Simulation summary

Crystal	Symmetry	Case	Theory	Remark	Result
AgBSSe	I212121	-	r2SCAN+D4	-	mean high-frequency relative permittivity 7.701; directionally averaged long-wavelength refractive index 2.775
AgZn2AlTe4	I-42m, #121	Ag vacancy	HSE06 hybrid DFT	-	(-1/0) defect level above the top of the valence band 0.05 eV; (-1/0) defect level below the bottom of the conduction band 2.03 eV
K2Te	Fm-3m	Te vacancy	DD-RSH-CAM	further charges may be stable	(+1/+2) defect level above the top of the valence band 1.79 eV; (+1/+2) defect level below the bottom of the conduction band 2.45 eV; (0/+1) defect level above the top of the valence band 2.96 eV; (0/+1) defect level below the bottom of the conduction band 1.27 eV
C2H4AlCl4Cu	Pna2_1, #33	-	r2SCAN+rVV10	-	electron density-of-states effective mass 2.9 mₑ; CB effective density of states at 300 K 1.2e+20 cm⁻³; energy offset of the second conduction band from the first 0.00 eV; effective mass of holes 12 mₑ; valence band DOS mass 13 mₑ; effective density of states in the valence band at 300 K 1.2e+21 cm⁻³
YAg3Se3	R-3, #148	-	r2SCAN meta-GGA	-	mh* (ab plane) 0.86 mₑ; mh* along c 0.47 mₑ
Ni3Ag5	Cmmm, #65	ferromagnetically ordered	GGA-PBEsol	doubtful	spin polarization P close to the Fermi level -23.06 %
VRuO4	Cmmm, #65	-	PBEsol+SOC	-	calculated band gap Eg 0.00 eV
P63/mmc Ti3Al(0001) on P63/mmc BN(0001)	-	-	r2SCAN+rVV10	-	shortest interfacial contact distance 2.30 Å; potential step due to the interface dipole 1.05 eV